{"compound": "cubic Mo6AlGe", "space_group": "Pm-3", "method": "LDA", "volume [Å³ per atom]": 14.6}
{"compound": "tetragonal LaRh2Cu4", "space_group": "I4/mmm", "method": "r2SCAN-L", "energy of formation [eV per atom]": -0.20}
{"compound": "orthorhombic YSc2RhIn3Ge2", "space_group": "Amm2", "method": "r2SCAN", "mean interband ε2 from 800 to 2500 nm": 16}
{"compound": "monoclinic YCd4O(BO3)3", "space_group": "Cm", "method": "LDA", "energy of formation [eV per atom]": -2.28}
{"compound": "norsethite barium magnesium carbonate", "space_group": "R-3c", "system": "electrons as charge carriers", "method": "r2SCAN + SOC", "Seebeck coefficient at 300 K (doping 1e+18 per cm³) [μV/K]": -505, "Seebeck coefficient at 300 K (doping 1e+19 per cm³) [μV/K]": -310, "Seebeck coefficient at 300 K (doping 1e+20 per cm³) [μV/K]": -141, "Seebeck coefficient at 300 K (doping 1e+21 per cm³) [μV/K]": -43}
{"compound": "hexagonal lithium aluminum oxide", "space_group": "P63/mmc", "method": "PBEsol", "computed band gap [eV]": 3.91}
{"compound": "Cr3Sb(PO4)4", "space_group": "Pm", "method": "r2SCAN+U", "effective density of valence states at 300 K [per cm³]": 1.4e+20, "distance to the next valence band of its spin [eV]": 0.78, "distance to the valence top of the other spin [eV]": 0.10}
{"compound": "orthorhombic Fe3Ni3Pt2", "space_group": "Pmmm", "method": "r2SCAN + SOC", "magnetic anisotropy constant [MJ/m³]": 2.67, "magnetic anisotropy energy [meV per magnetic atom]": 0.28, "magnetic anisotropy field [T]": 4.7, "magnetic hardness parameter": 1.28, "bound on the energy product [kJ/m³]": 409, "spin magnetisation [T]": 1.43}
{"compound": "tetragonal Ba2MgAl3Sn4", "space_group": "P-4m2", "method": "r2SCAN", "field gradient Vzz (Ba) [×10²¹ V/m²]": 1.25, "field gradient's asymmetry (Ba)": 0.53, "quadrupole coupling size (Ba) [MHz]": 7.16, "highest NQR line (Ba) [MHz]": 3.74, "field gradient Vzz (Mg) [×10²¹ V/m²]": -0.19, "field gradient's asymmetry (Mg)": 0.00}
{"compound": "orthorhombic thulium sesquisulfide", "space_group": "Pnma", "method": "r2SCAN", "electrons per atom (filled shells, Tm 5d)": 1.8, "electrons per atom (filled shells, S 3p)": 4.7, "band centre from the valence band top (filled shells, S 3p) [eV]": -2.47}
{"compound": "monoclinic Sr3Au4As2", "space_group": "C2/m", "method": "r2SCAN+rVV10", "plasma frequency [eV]": 3.55, "rms Fermi velocity [×10⁵ m/s]": 7.97, "resistivity times mean free path [×10⁻¹⁶ Ω m²]": 32.0, "lowest plasma frequency [eV]": 0.63, "highest plasma frequency [eV]": 4.48, "resistivity times mean free path along best axis [×10⁻¹⁶ Ω m²]": 19.8}
{"compound": "monoclinic Sc2RhGeSi", "space_group": "C2/m", "method": "r2SCAN", "bulk modulus [GPa]": 124}